Calculations on Co5Fe (space group Cmmm, orthorhombic) with DFT-r2SCAN yield a total magnetic moment per formula unit of 11.87 μB.
Calculations on B4Fe3LuO12 (space group R32, rhombohedral) with DFT-r2SCAN (remark: another spin order may be lower) yield a total magnetic moment per formula unit of 5.0 μB.
With DFT-PBE, we obtain for hexagonal Li3P (space group P63/mmc) a total magnetic moment per formula unit of 0.00 μB.
Calculations on BBeLiO3 (space group P1, triclinic) with r²SCANh yield a total magnetic moment per formula unit of 0.00 μB.